DFT results

monoclinic C4 Na2 O8 Sn1 (space group C2/c), mobile electrons | r2SCAN+SOC | thermoelectric power at 300 K and a carrier density of 1e+18 cm⁻³: -698 μV/K | thermoelectric power at 300 K and a carrier density of 1e+19 cm⁻³: -499 μV/K | thermoelectric power at 300 K and a carrier density of 1e+20 cm⁻³: -301 μV/K | thermoelectric power at 300 K and a carrier density of 1e+21 cm⁻³: -114 μV/K
orthorhombic Cl3 Cs1 Cu2 (space group Cmcm), mobile holes (h⁺) | r2SCAN+SOC (remark: The holes are so heavy that they may hop rather than move in bands, which the calculation assumes) | thermoelectric power at 300 K and a carrier density of 1e+18 cm⁻³: 748 μV/K | thermoelectric power at 300 K and a carrier density of 1e+19 cm⁻³: 550 μV/K | thermoelectric power at 300 K and a carrier density of 1e+20 cm⁻³: 353 μV/K | thermoelectric power at 300 K and a carrier density of 1e+21 cm⁻³: 169 μV/K